DFT results

With HSE06, we obtain for CsInSe2 [I4/mcm] a calculated smallest direct band-gap energy Eg,dir of 2.70 eV.
With r2SCAN+U, we obtain for orthorhombic MnNiF4 [Cmmm] a net magnetization of 0.50 μB/atom.
With r2SCAN, we obtain for orthorhombic Al8Ir2OsTiTh2 [Cmcm] a ρ of 8.86 g/cm³, a crystal binding energy relative to isolated atoms of 5.58 eV atom⁻¹ and a total DOS at the Fermi energy of 0.227 per eV per atom.
With vdW-DF-C09, we obtain for Li2PdH2 [I4/mmm] a cell volume per atom of 9.7 Å³/atom.